According to r2SCAN, ZrAg3Si (space group Cmcm) has a unit-cell volume (Z = 32) of 2810 Å³.
According to r2SCAN, Sc6Sn2O (space group P-3m1) has a unit-cell volume of 179.5 Å³ and a number of formula units Z of 1.
According to SevenNet-0 (machine-learned potential), Mg₆SnAl (space group P4/mmm) has a unit-cell volume (8 atoms) of 174.9 Å³.
According to r2SCAN, Fe₂In₃ (space group P3̄m1) has a unit-cell volume (5 atoms) of 96.20 Å³ and a volume per atom of 19.24 Å³.
According to PBEsol, HfIr5Sn4 (space group P4/mmm) has a unit-cell volume (10 atoms) of 170.4 Å³ and a volume per atom of 17.04 Å³.
According to PBEsol, HfPdZn₄ (space group P4/mmm) has a unit-cell volume of 89.50 Å³ and a number of formula units Z of 1.
According to r2SCAN+D3(BJ), As₄SOSe₄ (space group Cm) has a unit-cell volume of 462.1 Å³ and a number of atoms in the cell of 20.
According to r2SCAN, Li₂MgNiH₄ (space group I4̄) has a unit-cell volume (Z = 2) of 141.9 Å³.